Calculated properties

compound  symmetry  case  theory  result
monoclinic CuZnF5  P21/c, monoclinic  -  r2SCAN meta-GGA  hole mass (along a) 4.4 m_e; hole mass (along b) 6.5 m_e
trigonal BaTi(PO4)2  P-3m1, trigonal  -  r2SCAN meta-GGA  mean Bader basin volume (Ba) 24.4 Å³; mean Bader basin volume (Ti) 6.7 Å³; mean Bader basin volume (P) 2.8 Å³; mean Bader basin volume (O) 16.0 Å³
hexagonal BaZnGe  P63/mmc, hexagonal  on the lattice of CaZnGe  DFT (PBEsol)  mean distance to the nearest neighbour 2.692 Å; mean distance from the Ba site to its 12 nearest neighbours 3.172 Å
monoclinic Ca2BiCrO6  P21/m, monoclinic  -  r2SCAN+U  theoretical least direct gap 0.84 eV; theoretical band gap with spin-orbit coupling 0.86 eV
tetragonal FeGeMoO6  P42nm, tetragonal  -  r2SCAN+U  electron mass (in the ab plane) 3.8 m_e; electron mass (along c) 21 m_e
monoclinic Sr6Co5O15  C2, monoclinic  at 600 K  r2SCAN+U  median speed (heat carriers along the worst direction) 1.9 km/s; median lifetime (heat carriers along the worst direction) 1.9 ps
monoclinic NaHoP2O7  P21/c, monoclinic  -  r2SCAN meta-GGA  mean on site force constant (Na) 39 N/m; mean on site force constant (Ho) 260 N/m; mean on site force constant (P) 1038 N/m; mean on site force constant (O) 361 N/m
Cu3TaTe4  P-43m  interstitial Cu, in the growth that favours it most  r2SCAN+rVV10 with HSE06 band edges  formation energy with Fermi level at valence band top (charge +1) 0.00 eV; formation energy with Fermi level at valence band top (charge 0) 1.33 eV
orthorhombic Pb2TiO4  Pnma, orthorhombic  -  r2SCAN meta-GGA  energy above hull 104 meV/atom; cohesive energy 5.17 eV/atom; density 7.02 g/cm³; formation energy with spin-orbit coupling -1.975 eV/atom
LuNi4Ga  F-43m  -  PET-OMat-S (machine-learned potential)  lowest optical phonon at the zone centre (negative if imaginary) 84.43 cm⁻¹
hexagonal La3RhGa3Si2  P-62m, hexagonal  -  r2SCAN meta-GGA  states at the Fermi level per eV per atom of its element (La 5d) 0.47; states at the Fermi level per eV per atom of its element (La 4f) 0.054; states at the Fermi level per eV per atom of its element (Rh 4d) 0.36; states at the Fermi level per eV per atom of its element (Ga 4s) 0.043; states at the Fermi level per eV per atom of its element (Ga 4p) 0.20; states at the Fermi level per eV per atom of its element (Si 3p) 0.097
C2H6O2  P212121  -  r2SCAN+rVV10  hole mass (along a) 4.6 m_e; hole mass (along b) 14 m_e; hole mass (along c) 16 m_e